Computed values

Compound, Space group, System, Functional, Result
C8H6BrN3O2, No. 2, -, r2SCAN+D3(BJ), lattice constant a 4.692 Å; lattice constant b 9.503 Å; lattice constant c 9.697 Å; density 1.989 g/cm³; mean distance to the nearest neighbour 1.215 Å; shortest distance from Br to its first shell of neighbours 1.895 Å
RhSSn, No. 14, -, r²SCAN, rms displacement along one axis at 298 K (Rh) 0.060 Å; rms displacement along one axis at 298 K (Sn) 0.070 Å; rms displacement along one axis at 298 K (S) 0.070 Å
Ba2NO3Ta, No. 71, -, HSE06, calculated least direct gap 1.89 eV; calculated band gap with spin-orbit coupling 1.87 eV; calculated least direct gap with spin-orbit coupling 1.87 eV
AgO6TeTi, No. 15, -, r²SCAN, rms displacement along one axis at 0 K (Ag) 0.038 Å; rms displacement along one axis at 0 K (Ti) 0.042 Å; rms displacement along one axis at 0 K (Te) 0.031 Å; rms displacement along one axis at 0 K (O) 0.056 Å
Pb5ZnS6, P-3m1, -, SevenNet-l3i5 (machine-learned potential), formation energy -0.5 eV/atom
GeLaNRu, No. 129, -, r²SCAN, formation energy -0.9 eV/atom
Ir4P4Sc3, No. 71, -, r²SCAN, wavelength (dip in reflectance) 610 nm; reflectance (dip in reflectance) 41 %
AlGaIn2Ta2Zr2, No. 99, "m/n superlattice, m = 3, n = 3", r²SCAN, volume 19 Å³/atom